Calculated properties

potassium europium double molybdate (space group P-1), for T = 600 K | r2SCAN | ω at 50% κ<sub>ph</sub> accumulation: 48 cm⁻¹ | ω at 90% κ<sub>ph</sub> accumulation: 408 cm⁻¹
Nb3B4 (space group Immm), at 300 K | r2SCAN | ω at 50% κ<sub>ph</sub> accumulation: 160 cm⁻¹ | ω at 90% κ<sub>ph</sub> accumulation: 215 cm⁻¹
Na4CuAuAs2 (space group C2/m), at 300 K | r2SCAN | ω at 50% κ<sub>ph</sub> accumulation: 35 cm⁻¹ | ω at 90% κ<sub>ph</sub> accumulation: 125 cm⁻¹
Sr<sub>2</sub>FeAl<sub>3</sub>O<sub>8</sub> (space group P2<sub>1</sub>), for T = 300 K | r2SCAN+U | ω at 50% κ<sub>ph</sub> accumulation: 45 cm⁻¹ | ω at 90% κ<sub>ph</sub> accumulation: 228 cm⁻¹
La<sub>2</sub>FeSbO<sub>7</sub> (space group Imma), for T = 600 K | r2SCAN+U | ω at 50% κ<sub>ph</sub> accumulation: 66 cm⁻¹ | ω at 90% κ<sub>ph</sub> accumulation: 283 cm⁻¹
La3BeVS7 (space group P63), at 600 K | r2SCAN | ω at 50% κ<sub>ph</sub> accumulation: 40 cm⁻¹ | ω at 90% κ<sub>ph</sub> accumulation: 152 cm⁻¹
Ca2MgMnSe4 (space group P2/m), at 600 K | r2SCAN | ω at 50% κ<sub>ph</sub> accumulation: 62 cm⁻¹ | ω at 90% κ<sub>ph</sub> accumulation: 149 cm⁻¹
Na<sub>3</sub>Ca<sub>2</sub>BiO<sub>6</sub> (space group Fddd), for T = 600 K | r2SCAN | ω at 50% κ<sub>ph</sub> accumulation: 52 cm⁻¹ | ω at 90% κ<sub>ph</sub> accumulation: 184 cm⁻¹